Within DFT (r2SCAN), substitutional Al on the Zr site next to substitutional Si on the Hf site in hafnium zirconium oxide (HfZrO4) in Pc, #7 (ordered alloy structure) (remark: the host may rearrange around Al_Zr–Si_Hf(+2); the host may rearrange around Al_Zr(+1)) is found to have a binding energy (positive if they attract) (Al_Zr(+1) + Si_Hf(+1) → Al_Zr–Si_Hf(+2)) of 0.73 eV.

Within PBE0, substitutional Ca on the Hf site next to substitutional Y on the Hf site in monoclinic HfO2 in P21/c, #14 is found to have a binding energy (positive if they attract) (Ca_Hf(-2) + Y_Hf(-1) → Ca_Hf–Y_Hf(-3)) of -0.38 eV.

N on O's site next to Nb on Zr's site in monoclinic ZrO2 in P21/c was studied in PBE0 (remark: N_O–Nb_Zr(+6) may not be converged), where its binding energy (positive if they attract) (N_O(+5) + Nb_Zr(+1) → N_O–Nb_Zr(+6)) equals -0.38 eV.

A zinc divacancy in indium gallium zinc oxide (InGaZnO4) in P2/m, #10 (ordered alloy structure) was studied in hybrid DFT (HSE06) (remark: v_Zn–v_Zn(0) can rearrange into a lower defect; v_Zn–v_Zn can rearrange into a lower defect; the host may rearrange around v_Zn(0)), where its binding energy (positive if they attract) (between neutral defects) equals 1.95 eV.

Within DFT (r2SCAN), substitutional Hf on the Ga site next to substitutional Li on the Ga site in beta-Ga2O3 in C2/m, #12 is found to have a binding energy (positive if they attract) (Hf_Ga(+1) + Li_Ga(+1) → Hf_Ga–Li_Ga(+2)) of -0.19 eV, a binding energy (positive if they attract) (Hf_Ga(+1) + Li_Ga(0) → Hf_Ga–Li_Ga(+1)) of 0.16 eV, a binding energy (positive if they attract) (Hf_Ga(+1) + Li_Ga(-1) → Hf_Ga–Li_Ga(0)) of 0.76 eV and a binding energy (positive if they attract) (Hf_Ga(+1) + Li_Ga(-2) → Hf_Ga–Li_Ga(-1)) of 1.17 eV.